{"compound": "AlLa2O2", "space_group": "I4/mmm", "method": "MACE-MPA-0 (machine-learned potential)", "cell volume V [Å³]": 225.3, "number of atoms in the cell": 10}
{"compound": "Co15Cu2Th2", "space_group": "R-3m", "method": "DFT-PBE", "cell volume V (hexagonal axes, Z = 3) [Å³]": 745.0}
{"compound": "Li3Mn2PuS6", "space_group": "C2/m", "method": "DFT-r2SCAN", "cell volume V (24 atoms) [Å³]": 432.0}
{"compound": "HfO8Ti2Zr", "space_group": "Cm", "method": "MACE-MPA-0+D3(BJ) (machine-learned potential)", "cell volume V [Å³]": 315.1, "number of formula units Z": 2}
{"compound": "CoGe3Zr3", "space_group": "C2/m", "method": "DFT-r2SCAN", "cell volume V (Z = 4) [Å³]": 487.8}
{"compound": "CoTa2W2", "space_group": "I4/mmm", "method": "PET-OMat-S (machine-learned potential)", "remark": "not the ground state", "cell volume V [Å³]": 159.2, "number of atoms in the cell": 10}
{"compound": "CdO6TaV", "space_group": "Cm", "method": "DFT-PBEsol", "cell volume V (18 atoms) [Å³]": 225.7}
{"compound": "PbSiSn", "space_group": "P3m1", "method": "PET-MAD-S 1.6 (machine-learned potential)", "remark": "doubtful: it relaxed to a cell whose proportions differ from the given one's by over 8%", "cell volume V (Z = 4) [Å³]": 380.1}
{"compound": "CeMg4NdSi4", "space_group": "I4/mmm", "method": "SOGGA", "cell volume V (Z = 2) [Å³]": 400.4}
{"compound": "BaPd5Ag7", "space_group": "Imm2", "method": "DFT-r2SCAN", "cell volume V (26 atoms) [Å³]": 479.7}
{"compound": "MgO8V7", "space_group": "Fm-3m", "method": "DFT-r2SCAN", "cell volume V (Z = 4) [Å³]": 629.1}
{"compound": "Rb2Co2NiS4", "space_group": "Fmmm", "method": "DFT-r2SCAN", "cell volume V (36 atoms) [Å³]": 800.2}